DFT results

formula, space group, functional, remark, result, experiment
orthorhombic CsSm2CuS4, Cmcm, r2SCAN+rVV10, 4f levels left out, energy above the hull (EAH) 0.0 meV/atom; volumetric mass density 5.20 g/cm3, -
GdLu3S6, P21/m, DFT-r2SCAN, -, energy above the hull (EAH) 3 meV/atom; atomization energy per atom 5.81 eV atom⁻¹; volumetric mass density 6.54 g/cm3, -
tetragonal RbLa9Ir4O24, I4/m, DFT-r2SCAN, -, energy above the hull (EAH) 0.0 meV/atom; atomization energy per atom 6.14 eV atom⁻¹; volumetric mass density 7.70 g/cm3; formation energy E_f calculated with spin–orbit coupling (SOC) -2.659 eV atom⁻¹, -
orthorhombic BaYFe2O5, Pmma, r2SCAN+U, -, energy above the hull (EAH) 19 meV/atom; volumetric mass density 5.91 g/cm3, -
CePt2In7, I4/mmm, DFT-r2SCAN, -, energy above the hull (EAH) 0.0 meV/atom; atomization energy per atom 3.82 eV atom⁻¹; volumetric mass density 9.47 g/cm3; formation energy E_f calculated with spin–orbit coupling (SOC) -0.596 eV atom⁻¹; DOS at EF with SOC 0.40 per eV per atom, -
monoclinic Na2Li2RhO4, C2/m, DFT-r2SCAN, -, energy above the hull (EAH) 23 meV/atom; atomization energy per atom 4.03 eV atom⁻¹; volumetric mass density 3.80 g/cm3, -
orthorhombic CuTa2O6 (copper(II) tantalate), Immm, r2SCAN+U, -, energy above the hull (EAH) 18 meV/atom; volumetric mass density 8.13 g/cm3; formation energy E_f calculated with spin–orbit coupling (SOC) -2.652 eV atom⁻¹, -
orthorhombic perovskite sodium uranate(V), -, r2SCAN+U, -, energy above the hull (EAH) 0.0 meV/atom; volumetric mass density 7.27 g/cm3, "density = 7.2 g/cm³ (orthorhombic CaTiO3 type, X-ray density, X-ray powder diffraction)"
triclinic C11H11N3O4, P-1, r2SCAN+rVV10, -, energy above the hull (EAH) 226 meV/atom; atomization energy per atom 5.00 eV atom⁻¹; volumetric mass density 1.65 g/cm3, -
rhombohedral Ca2HoSbO6, R3, DFT-r2SCAN, 4f levels left out, energy above the hull (EAH) 0.0 meV/atom; volumetric mass density 5.75 g/cm3; formation energy E_f calculated with spin–orbit coupling (SOC) -2.937 eV atom⁻¹, -
monoclinic AlSCl7 (trichlorosulfonium tetrachloroaluminate), Pc, r2SCAN+rVV10, -, energy above the hull (EAH) 0.0 meV/atom; atomization energy per atom 2.83 eV atom⁻¹; volumetric mass density 2.08 g/cm3, -
V3O4F2, Pc, r2SCAN+U, -, energy above the hull (EAH) 2 meV/atom; volumetric mass density 4.45 g/cm3, -
γ-lithium beryllium silicate, -, DFT-r2SCAN, -, energy above the hull (EAH) 7 meV/atom; atomization energy per atom 5.70 eV atom⁻¹; volumetric mass density 2.65 g/cm3, "Li2BeSiO4 (liberite, Pc): density = 2.69 g/cm³ (from X-ray cell)"
triclinic C22H30N12NiO8, P-1, r2SCAN+rVV10, -, energy above the hull (EAH) 186 meV/atom; atomization energy per atom 4.75 eV atom⁻¹; volumetric mass density 1.66 g/cm3, -
hexagonal YScH2Br4, P-6m2, r2SCAN+rVV10, -, energy above the hull (EAH) 17 meV/atom; atomization energy per atom 4.02 eV atom⁻¹; volumetric mass density 4.57 g/cm3, -
tetragonal Ti4BCl6, P-42_1m, r2SCAN+U, -, energy above the hull (EAH) 19 meV/atom; volumetric mass density 2.95 g/cm3, -
monoclinic Lu4N2S3, C2/m, DFT-r2SCAN, -, energy above the hull (EAH) 15 meV/atom; atomization energy per atom 6.17 eV atom⁻¹; volumetric mass density 7.73 g/cm3, -
monoclinic K5AlW6O22, C2, DFT-r2SCAN, -, energy above the hull (EAH) 11 meV/atom; atomization energy per atom 5.92 eV atom⁻¹; volumetric mass density 5.30 g/cm3; formation energy E_f calculated with spin–orbit coupling (SOC) -2.434 eV atom⁻¹, -
K2LaCeO4, P2/m, r2SCAN+U, -, energy above the hull (EAH) 0.0 meV/atom; volumetric mass density 4.78 g/cm3, -
monoclinic KAg2AsSe3S, Cm, r2SCAN+rVV10, -, energy above the hull (EAH) 20 meV/atom; atomization energy per atom 3.10 eV atom⁻¹; volumetric mass density 4.89 g/cm3, -
ilmenite-type zinc metagermanate, R-3, DFT-r2SCAN, -, energy above the hull (EAH) 16 meV/atom; atomization energy per atom 4.53 eV atom⁻¹; volumetric mass density 6.26 g/cm3, -
C12H12Cl2N2O4S, P-1, r2SCAN+rVV10, -, energy above the hull (EAH) 223 meV/atom; atomization energy per atom 4.82 eV atom⁻¹; volumetric mass density 1.77 g/cm3, -
monoclinic Cs2U2NpSe6, C2/m, r2SCAN+rVV10, -, energy above the hull (EAH) 0.0 meV/atom; atomization energy per atom 4.84 eV atom⁻¹; volumetric mass density 6.07 g/cm3; formation energy E_f calculated with spin–orbit coupling (SOC) -1.680 eV atom⁻¹, -
tetragonal Li2BeI4, I-42m, r2SCAN+rVV10, -, energy above the hull (EAH) 25 meV/atom; atomization energy per atom 2.88 eV atom⁻¹; volumetric mass density 3.74 g/cm3; formation energy E_f calculated with spin–orbit coupling (SOC) -1.016 eV atom⁻¹, -
Tl4HoTm3S8, R-3m, r2SCAN+rVV10, 4f levels left out, energy above the hull (EAH) 0.0 meV/atom; volumetric mass density 7.24 g/cm3; formation energy E_f calculated with spin–orbit coupling (SOC) -1.706 eV atom⁻¹, -
K2Ga2As2O7, P-3m1, DFT-r2SCAN, -, energy above the hull (EAH) 0.0 meV/atom; atomization energy per atom 4.38 eV atom⁻¹; volumetric mass density 3.55 g/cm3, -
orthorhombic Cs2HgBr3Cl, Immm, r2SCAN+rVV10, -, energy above the hull (EAH) 8 meV/atom; atomization energy per atom 2.67 eV atom⁻¹; volumetric mass density 4.70 g/cm3; formation energy E_f calculated with spin–orbit coupling (SOC) -1.510 eV atom⁻¹, -
orthorhombic CeTbAgS4, Imma, r2SCAN+rVV10, 4f levels left out, energy above the hull (EAH) 71 meV/atom; volumetric mass density 4.99 g/cm3, -
rhombohedral Ag3BiS3, R-3, DFT-r2SCAN, -, energy above the hull (EAH) 58 meV/atom; atomization energy per atom 3.00 eV atom⁻¹; volumetric mass density 6.59 g/cm3; formation energy E_f calculated with spin–orbit coupling (SOC) -0.132 eV atom⁻¹, -
trigonal FePtSbO6, P-31c, r2SCAN+U, -, energy above the hull (EAH) 64 meV/atom; volumetric mass density 7.86 g/cm3; formation energy E_f calculated with spin–orbit coupling (SOC) -1.312 eV atom⁻¹, -
tetragonal YCu2O4, I4_1/a, DFT-r2SCAN, -, energy above the hull (EAH) 0.0 meV/atom; atomization energy per atom 5.23 eV atom⁻¹; volumetric mass density 6.12 g/cm3, -
rhombohedral Sn3PoS8, R-3m, r2SCAN+rVV10, -, energy above the hull (EAH) 10 meV/atom; atomization energy per atom 3.51 eV atom⁻¹; volumetric mass density 4.70 g/cm3; formation energy E_f calculated with spin–orbit coupling (SOC) -0.350 eV atom⁻¹, -